Within r²SCAN, a neutral Ba monovacancy in Ba<sub>2</sub>Nb<sub>15</sub>O<sub>32</sub> (space group R-3) (Ba-rich) is found to have a formation enthalpy of 4.63 eV.